{"formula": "antiperovskite Nd3InN", "sg": "Pm-3m", "xc": "r²SCAN+rVV10", "mass density [g/cm^3]": 7.41, "signed distance to the hull of all other phases (positive above) [meV/atom]": -112, "total density of states (TDOS) at EF [per eV per atom]": 0.36}
{"formula": "cubic CuZr2Te4 (copper zirconium telluride)", "sg": "Fd-3m", "xc": "DFT (r2SCAN)", "rms Fermi velocity [10⁵ m/s]": 3.85}
{"formula": "orthorhombic intermetallic EuIrCu", "sg": "Imma", "xc": "DFT (r2SCAN)", "net spin moment [μB per atom]": 2.3}
{"formula": "rock-salt TiC", "case": "+0.8% biaxial strain in the (001) plane", "expt.": "unstrained TiC (Fm-3m): resistivity = 52 μΩ cm, resistivity = 70 μΩ cm (ceramic, 293 K)", "xc": "DFT (PBEsol)", "phonon resistivity ρph perpendicular to c at T = 300 K [μΩ-cm]": 13.33, "phonon resistivity ρph parallel to c at T = 300 K [μΩ-cm]": 12.87, "dimensionless electron–phonon coupling λel-ph": 0.204, "mean free path of electrons at 300 K [nm]": 20.98}